Computed values

Sc₄AsTe₃ (Cmmm) by PBEsol + SOC => resistivity ρa at T = 300 K 53 uOhm cm, 300 K resistivity in the b direction 38 uOhm cm, resistivity ρc at T = 300 K 34 uOhm cm
Zn₂HfSnO₆ (R3) by DFT (r2SCAN) => lowest Γ-point phonon frequency excluding acoustic modes (imaginary reported as negative) 115.7 cm⁻¹
YAuIn2 (Cmcm) by DFT (r2SCAN) => width of the energy range where the principal components of Re ε differ in sign 0.00 eV, avg. Im ε_inter for λ from 800 to 2500 nm 29
NaSnSbBr6 (P42nm) by r2SCAN+rVV10 => main component Vzz of the EFG tensor at Sb 1.44 ×10²¹ V/m², (Vxx − Vyy)/Vzz at the Sb site 0.69, unsigned quadrupole coupling constant (QCC) of Sb 18.9 MHz, Sb NQR frequency ν_NQR (highest line) 5.25 MHz
LaAgAl (C2/m) by DFT (r2SCAN) => 3p-projected electron count per Al site in the occupied bands 2.3, DOS-weighted average of E − EF over occupied Al 3p states -1.89 eV
PdCu₄ (P4₂/m) by PBEsol+DMFT at 600 K with a fixed double counting, paramagnetic => calculated paramagnetic-phase band gap from dynamical mean-field theory 0.0 eV, mass enhancement m*/m from DFT+DMFT 1.00, coefficient of the T-linear electronic heat capacity per formula unit in DMFT 4.1 mJ/(mol K²), maximum instantaneous local moment along a single axis (DMFT) 0.57 Bohr magnetons, largest PM-state long-lived site magnetic moment along one axis calculated with DMFT 0.00 Bohr magnetons
PtAu₂Bi₆ (P-31m) by r2SCAN+rVV10 => electronic density of states at the Fermi level N(EF) 0.45 per eV per atom
HfTi₃Mn₂ (P4/mmm) by DFT (r2SCAN) => ρλ product along the least favorable axis 22.4 ×10⁻¹⁶ Ω m², current spin polarization -5 %
Rb₄CrS₄ (P4₂/nmc) by r2SCAN+rVV10 => unsigned quadrupole coupling constant (QCC) of Cr 5.05 MHz, Cr NQR frequency ν_NQR (highest line) 2.53 MHz, main component Vzz of the EFG tensor at S 5.34 ×10²¹ V/m², (Vxx − Vyy)/Vzz at the S site 0.28, unsigned quadrupole coupling constant (QCC) of S 8.97 MHz, S NQR frequency ν_NQR (highest line) 4.54 MHz
calcite-type FeBO3 (R-3c), on the r2SCAN+U structure by PBE0 => calculated Eg^dir 4.44 eV
h-boron nitride, Al-C pair (Al_B–C_N) by DFT (r2SCAN) => (0/+) CTL above the VBM 0.45 eV, (-/0) CTL above the VBM 2.16 eV
lead(111)/zinc oxide (10−10) stack by r2SCAN+rVV10 (remark: this method failed a lab check: a work of adhesion's change between two substrates) => interfacial work of separation 0.800 J m⁻², W_adh (upper limit 2 × metal surface energy) 0.801 J m⁻², Young's contact angle 43.9 deg
BaAuZn₁₁ (C2/m) by DFT (r2SCAN) => average Ba Bader charge 1.13 e, average Au Bader charge -0.97 e, average Zn Bader charge -0.01 e
interface between ScNiGa₂ and AlGaAs₂(001) by DFT (r2SCAN) => energy per unit interface area 0.46 J m⁻²
C2/c zirconium molybdate (20-1) on top of Fd-3m carbon(111) by r2SCAN+rVV10 => shortest distance across the interface 1.36 angstrom
CaPb₂SnTe₄ (P4/mmm), (001)-plane biaxial strain: -1.2% by DFT (r2SCAN) (remark: doubtful) => relative permittivity εr (electronic contribution, averaged over directions) 21.10, long-wavelength refractive index n∞ averaged over polarisation directions 4.593
Pt₅GaAl₂ (Pbam) by DFT (r2SCAN) => ρλ product along the least favorable axis 22.2 ×10⁻¹⁶ Ω m²
Cu₂Ag₇ (I4/mmm) by DFT (r2SCAN) => ρλ product along the least favorable axis 9.84 ×10⁻¹⁶ Ω m²
La₃AlVS₇ (P6₃) by DFT (r2SCAN) => bulk modulus B0 59 GPa
Ca₃PtIn₃Si₂ (P-62m) by DFT (r2SCAN) => Fermi-level DOS projected onto Ca 3d orbitals (per eV per Ca atom) 0.19, Fermi-level DOS projected onto Pt 5d orbitals (per eV per Pt atom) 0.079, Fermi-level DOS projected onto In 5s orbitals (per eV per In atom) 0.047, Fermi-level DOS projected onto In 5p orbitals (per eV per In atom) 0.27, Fermi-level DOS projected onto Si 3p orbitals (per eV per Si atom) 0.29
ZrVO4 (P2/c) by r2SCAN+U shifted to the HSE06 gap => refractive index nb at 589 nm 2.30, n (λ = 589 nm, E at 12° to c) 2.32, n(589 nm) at 19° from the a axis 2.45
BaFe2N2 (Ibam) by DFT (r2SCAN) => E_form -0.44 eV per atom
Zn(NO₃)₂·2H₂O (P2₁/c) by r2SCAN+rVV10 => mean force-constant self-term for Zn 146 N/m, mean force-constant self-term for N 941 N/m, mean force-constant self-term for H 274 N/m, mean force-constant self-term for O 441 N/m
Tl₂FeCrF₆ (I4/mmm) by r2SCAN+U shifted to the HSE06 gap => long-wavelength limit of the optical refractive index n∞ 1.80, clamped-ion dielectric permittivity ε(∞) 3.25, refractive index at 589 nm 1.84, birefringence in the long-wavelength limit 0.010, birefringence (λ = 589 nm) 0.018, energy at which direct absorption first reaches 1 per micrometre 3.33 eV